Task: estimate the r2SCAN meta-GGA result for PbRb in I41/acd, tetragonal.
Answer: Pugh ratio (K/G) 1.67, speed of sound (longitudinal) 1.95 km s⁻¹, transverse elastic wave velocity vt 1.13 km s⁻¹, Debye sound velocity vD 1.25 km s⁻¹, ΘD 105 K and minimum lattice thermal conductivity κ_min 0.19 W/mK

Task: estimate the r2SCAN meta-GGA result for YGeO2(AsO4) in P21/m.
Answer: average volume per atom 12.4 Å³ per atom

Task: estimate the r2SCAN meta-GGA result for the vacancy–N complex (V_{O}–N_{O}) in wurtzite ZnO in P63mc, hexagonal.
Answer: metastable ε(+1/0) − Ev 1.35 eV and metastable ε(0/−1) − Ev 0.95 eV

Q: What does r²SCAN+rVV10 with HSE06 band edges give for the Tl vacancy (V_{Tl}) in NdTlS2 in R-3m, rhombohedral (at the chemical potential limit most favorable to the defect)?
A: The E_f(q = 0, EF = E_VBM) is 1.13 eV and the E_f(q = -1, EF = E_VBM) is 1.14 eV.

Q: What does r²SCAN+rVV10 give for Ag2BeSnS4 in I-4?
A: The shear elastic modulus is 18 GPa and the Young's modulus is 50 GPa.

Q: What does r²SCAN+rVV10 give for a (211) slab of PdZr2 in Fd-3m, cubic?
A: The γ_surf is 2.06 J m-2.

Q: What does r2SCAN meta-GGA give for MnTiSi2 in Pbam, orthorhombic?
A: The occupation n_3d per Ti atom is 3.0, the titanium 3d band centre (filled states only, Fermi level at zero) is -2.15 eV, the occupation n_3d per Mn atom is 6.1, the manganese 3d band centre (filled states only, Fermi level at zero) is -2.24 eV, the occupation n_3p per Si atom is 2.9 and the silicon 3p band centre (filled states only, Fermi level at zero) is -4.05 eV.

Task: estimate the r2SCAN meta-GGA result for AlNi2Y2 in C2/c, monoclinic.
Answer: energy width ΔE of the hyperbolic window 0.00 eV and average imaginary part of the interband relative permittivity (800–2500 nm) 44

Task: estimate the r²SCAN and r²SCAN+rVV10 result for AsP5 in Cm, monoclinic.
Answer: static k value 12.1

Q: What does r2SCAN meta-GGA give for Fe7Sc3B2 in R-3m, rhombohedral?
A: The stiffness coefficient c11 is 262 GPa, the stiffness coefficient c12 is 86.6 GPa, the stiffness coefficient c13 is 84.2 GPa, the stiffness coefficient c33 is 281 GPa, the stiffness coefficient c44 is 87.9 GPa and the stiffness coefficient c14 is 8.2 GPa.

Task: estimate the r²SCAN+rVV10 result for Nb3Te4 in P63/m (at 600 K) (remark: metallic, and in good metals electrons carry most of the heat; by r2SCAN, their part is 1.6 W/(m K) at 300 K; the lattice part leaves out scattering by electrons, so may be too high).
Answer: κL,a 1.1 W/mK, κph ∥ b 1.1 W/mK and c-axis lattice thermal conductivity 2.4 W/mK

Task: estimate the DFT-LDA result for Ni2NbSi in Fm-3m, cubic.
Answer: near-Fermi-level density of states (DOS, window half-width ≈ 0.2 eV) 0.502 states/eV per atom and mean magnitude of the group velocity on the Fermi surface 4.713 10⁵ m/s